DFT results

Sc3HfAs4 (space group Cmmm, orthorhombic) by r2SCAN -> Sc 3d partial density of states at the Fermi level per eV per Sc atom 0.31, Hf 5d partial density of states at the Fermi level per eV per Hf atom 0.45, As 4s partial density of states at the Fermi level per eV per As atom 0.003, As 4p partial density of states at the Fermi level per eV per As atom 0.071
Ca5Ir3O12 (space group P-62m, hexagonal), Ga dopant on a Ca site (Ga_Ca) (6-fold site), site fraction 1/10 by r2SCAN -> energy of substitution 4.09 eV